Computed values

According to r²SCAN, orthorhombic Mg2InO2(BO3) (Cmc2_1) has a bulk modulus of 152 GPa.

According to GGA-PBE, TmPt3B (P4mm) has a bulk modulus of 186 GPa.

At the r²SCAN level, hexagonal LuNiSi (P-62m) shows a bulk modulus of 132 GPa.

According to GGA-PBE, tetragonal GaAl2P2As (I-4m2) has a bulk modulus of 76 GPa.